* Li2ZnGeTe4 (I-4): r2SCAN+rVV10, harmonic S_vib(298 K, r2SCAN) 304.8 J/(mol K), minimum r2SCAN phonon frequency at cell-doubling zone-boundary points (negative if imaginary) 29 cm-1, largest vibrational wavenumber at the Brillouin-zone centre (r2SCAN, LO shift omitted) 348 cm-1, average phonon frequency (r2SCAN) 166 cm-1, DFT-r2SCAN zero point energy 30.9 meV/atom, r2SCAN ratio of the top to the bottom of the first phonon gap (1 if gapless) 1.09